First-principles data

ZnCrF6 (#148) / HSE / E_form: -2.57 eV/atom